| Formula | Symmetry | Method | Result |
|---|---|---|---|
| europium bismuth phosphide Eu5Bi2P2 | Cmce, #64 | PBE+U | cell volume V 1153 Å³; number of atoms in the cell 36 |
| potassium magnesium antimonide KMgSb | P4/nmm, #129 | DFT (PBEsol) | unit cell volume 187.8 Å³; number of formula units Z 2 |
| C13H17NO4 | P-1, #2 | r2SCAN+rVV10 | unit cell volume (70 atoms) 599.9 Å³ |
| HgGa3Te2 | P3m1 | r2SCAN+rVV10 | volume of the unit cell 171.5 Å³; number of formula units Z 1 |
| Eu-Au-Al compound EuAuAl | Pnma, #62 | PBE+U | cell volume (12 atoms) 280.3 Å³ |
| LiPdSb | F-43m | r2SCAN meta-GGA | cell volume V (12 atoms) 232.4 Å³ |
| Ru2PtNiAl4 | P4mm | HISS+SOC | unit cell volume 103.7 Å³; number of formula units Z 1; volume per atom 12.96 Å³ |
| gallium aluminum phosphide GaAlP2 | Pmc2_1, #26 | PBE+D3 | unit-cell volume 164.1 Å³; number of formula units Z 2 |
| Mg-Mn-Ir compound Mg3MnIr2 | Fd-3m, #227 | r2SCAN meta-GGA | volume of the unit cell 1626 Å³; number of formula units Z 16 |
| CoMnO3(OH) | P21 | r2SCAN+rVV10 | conventional cell volume 108.4 Å³; number of formula units Z 2; volume per atom 7.740 Å³ |
| RbHg2AlTe4 | I222 | DFT-LDA | cell volume (16 atoms) 540.2 Å³ |
| OsO4 | C2/c | r2SCAN+D4 | unit cell volume 308.0 Å³; number of formula units Z 4; volume per atom 15.40 Å³ |
| GeSi4 | R-3m, #166 | DFT (PBEsol) | volume of the conventional unit cell (hexagonal axes) 615.7 Å³; number of formula units Z 6 |
| Ba2SrWO6 | R-3 | DFT (PBEsol) | unit cell volume (hexagonal axes) 468.1 Å³; number of formula units Z 3 |
| Ni-Bi compound Ni3Bi | I4/mmm, #139 | r2SCAN meta-GGA | unit cell volume (16 atoms) 261.9 Å³; volume per atom 16.37 Å³ |
| Cs-Rb-Zn-Bi compound Cs2Rb2ZnBi2 | R-3m, #166 | HSE06 hybrid DFT | unit cell volume (hexagonal axes) 1136 Å³; number of atoms in the cell 21 |
| Ca26PoS27 | I4/mmm, #139 | r2SCAN meta-GGA | cell volume 2526 Å³; number of formula units Z 2 |
| rock-salt CuO | - | SevenNet-l3i5 (machine-learned potential) | unit cell volume 76.06 Å³; number of atoms in the cell 8; volume per atom 9.507 Å³ |
| H4IK5 | Immm, #71 | PET-MAD-S 1.6+D3(BJ) (machine-learned potential) | volume of the unit cell 554.3 Å³; number of formula units Z 2 |
| CdS2Se2Zn3 | Cm, #8 | vdW-DF2 | unit-cell volume 402.8 Å³; number of atoms in the cell 16 |
| ScAlO3 | R3c | DFT (PBEsol) | cell volume V (hexagonal axes) 292.1 Å³; number of atoms in the cell 30 |
| potassium platinum carbide K2PtC2 | P-3m1, #164 | DFT (PBE) | unit-cell volume (5 atoms) 123.0 Å³; volume per atom 24.61 Å³ |
| tantalum gallium carbide Ta3GaC2 | P6_3/mmc, #194 | r2SCAN meta-GGA | conventional cell volume 157.8 Å³; number of atoms in the cell 12 |
| strontium iron tungsten oxide Sr9Fe5WO21 | C2/m, #12 | r2SCAN+U | unit cell volume 1852 Å³; number of formula units Z 4 |
| CaLaThB3N6 | P-1 | r2SCAN+rVV10 | volume of the conventional unit cell 290.2 Å³; number of formula units Z 2; volume per atom 12.09 Å³ |
| HfSe2Te6Zr3 | P2/m, #10 | r2SCAN+rVV10 | cell volume 359.8 Å³; number of formula units Z 1 |
| Ir-Au-Zn compound IrAu2Zn8 | Immm, #71 | r2SCAN meta-GGA | volume of the conventional unit cell (22 atoms) 333.3 Å³ |
| D022 Al3Nb | I4/mmm, #139 | DFT (PBE) | cell volume 128.4 Å³; number of atoms in the cell 8 |
| Ni-Co compound NiCo | Fddd, #70 | PET-OMat-S (machine-learned potential) | unit-cell volume 172.7 Å³; number of formula units Z 8 |
| Ir4AgCu | Amm2 | vdW-DF-cx | volume of the conventional unit cell (Z = 2) 171.2 Å³ |
| GeSi3Sn | R3m, #160 | MACE-MPA-0 (machine-learned potential) | volume of the unit cell (hexagonal axes) 713.2 Å³; number of atoms in the cell 30 |
| SrAg2Sn2 | I4/mmm | r2SCAN+rVV10 | volume of the conventional unit cell 252.0 Å³; number of atoms in the cell 10 |